First-principles data

According to r²SCAN, monoclinic AgVTeO5 (space group P2_1/c) has an elastic stiffness constant C11 of 71.4 GPa, an elastic stiffness constant C12 of 33.0 GPa, an elastic stiffness constant C13 of 57.2 GPa, an elastic stiffness constant C22 of 47.2 GPa, an elastic stiffness constant C23 of 28.5 GPa and an elastic stiffness constant C33 of 107 GPa.